Sc4ZrIn5 (P4/mmm) by r2SCAN meta-GGA → formation energy relative to the convex hull 0.0 meV/atom, cohesive energy (E_coh) 3.91 eV atom⁻¹, electronic density of states at the Fermi level N(E_F) 0.50 per eV per atom, Sommerfeld parameter γ from the bare DOS at E_F 11.9 mJ/(mol K²), mass density 6.33 g/cm^3
BaLa2Pt9 (R-3m) by r2SCAN meta-GGA → formation energy relative to the convex hull 25 meV/atom, cohesive energy (E_coh) 6.00 eV atom⁻¹, electronic density of states at the Fermi level N(E_F) 0.69 per eV per atom, Sommerfeld parameter γ from the bare DOS at E_F 19.4 mJ/(mol K²), mass density 15.28 g/cm^3, DFT+SOC formation energy -0.879 eV atom⁻¹
Nb5Si4 (P63/mcm) by r2SCAN meta-GGA → formation energy relative to the convex hull 70 meV/atom, cohesive energy (E_coh) 6.27 eV atom⁻¹, electronic density of states at the Fermi level N(E_F) 0.44 per eV per atom, Sommerfeld parameter γ from the bare DOS at E_F 9.45 mJ/(mol K²), mass density 6.79 g/cm^3
ThFe4Al8 (I4/mmm) by r2SCAN meta-GGA → formation energy relative to the convex hull 0.0 meV/atom, cohesive energy (E_coh) 4.46 eV atom⁻¹, electronic density of states at the Fermi level N(E_F) 0.49 per eV per atom, Sommerfeld parameter γ from the bare DOS at E_F 14.9 mJ/(mol K²), mass density 5.69 g/cm^3, DFT+SOC formation energy -0.356 eV atom⁻¹
Hf3FeSn (P21/m) by r2SCAN meta-GGA → formation energy relative to the convex hull 127 meV/atom, cohesive energy (E_coh) 5.59 eV atom⁻¹, electronic density of states at the Fermi level N(E_F) 0.72 per eV per atom, Sommerfeld parameter γ from the bare DOS at E_F 8.45 mJ/(mol K²), mass density 11.67 g/cm^3, DFT+SOC formation energy -0.196 eV atom⁻¹
Ti4VRu3 (Pmmm) by r2SCAN meta-GGA → formation energy relative to the convex hull 0.0 meV/atom, cohesive energy (E_coh) 5.94 eV atom⁻¹, electronic density of states at the Fermi level N(E_F) 0.46 per eV per atom, Sommerfeld parameter γ from the bare DOS at E_F 8.64 mJ/(mol K²), mass density 7.70 g/cm^3
Ti2MoB6 (P6/mmm) by r2SCAN meta-GGA → formation energy relative to the convex hull 32 meV/atom, cohesive energy (E_coh) 6.65 eV atom⁻¹, electronic density of states at the Fermi level N(E_F) 0.30 per eV per atom, Sommerfeld parameter γ from the bare DOS at E_F 6.48 mJ/(mol K²), mass density 5.55 g/cm^3
Fr3Fe2Cl8 (C2/m) by r2SCAN+U+rVV10 → formation energy relative to the convex hull 47 meV/atom, electronic density of states at the Fermi level N(E_F) 0.77 per eV per atom, Sommerfeld parameter γ from the bare DOS at E_F 23.5 mJ/(mol K²), mass density 4.09 g/cm^3, DFT+SOC formation energy -1.676 eV atom⁻¹
La4AgTe3 (P2/c) by r2SCAN+rVV10 → formation energy relative to the convex hull 39 meV/atom, cohesive energy (E_coh) 4.85 eV atom⁻¹, electronic density of states at the Fermi level N(E_F) 0.82 per eV per atom, Sommerfeld parameter γ from the bare DOS at E_F 15.52 mJ/(mol K²), mass density 6.56 g/cm^3, DFT+SOC formation energy -1.400 eV atom⁻¹
LaTiAsO2 (Cmcm) by r2SCAN meta-GGA → formation energy relative to the convex hull 0.0 meV/atom, cohesive energy (E_coh) 6.23 eV atom⁻¹, electronic density of states at the Fermi level N(E_F) 0.012 per eV per atom, Sommerfeld parameter γ from the bare DOS at E_F 0.15 mJ/(mol K²), mass density 6.15 g/cm^3
CaMgPd4Sn2 (R-3m) by r2SCAN meta-GGA → formation energy relative to the convex hull 28 meV/atom, cohesive energy (E_coh) 4.03 eV atom⁻¹, electronic density of states at the Fermi level N(E_F) 0.36 per eV per atom, Sommerfeld parameter γ from the bare DOS at E_F 6.72 mJ/(mol K²), mass density 8.23 g/cm^3, DFT+SOC formation energy -0.687 eV atom⁻¹
Sc3ZrP3 (P213) by r2SCAN meta-GGA → formation energy relative to the convex hull 57 meV/atom, cohesive energy (E_coh) 5.43 eV atom⁻¹, electronic density of states at the Fermi level N(E_F) 0.72 per eV per atom, Sommerfeld parameter γ from the bare DOS at E_F 11.83 mJ/(mol K²), mass density 4.25 g/cm^3